Computed values

Compound; System; Functional; Remark; Result
non-crystalline Al₂HfO₅; Ta replacing Hf, site-averaged, E_F at the VBM, referenced to bcc Ta and hcp Hf; r²SCAN; "the same calculation in HSE06 failed its lab check; a learned potential made the glass"; "formation energy for q = +1 -0.26 eV; formation energy for q = 0 3.24 eV; formation energy for q = -1 7.27 eV"
amorphous InGaZnO4; O vacancy, mean over sites, Fermi level at the valence band's top, against O2 molecules; r²SCAN; "the same calculation in HSE06 failed its lab check; a learned potential made the glass; only 4 of 12 sites gave a value"; formation energy for q = +1 1.91 eV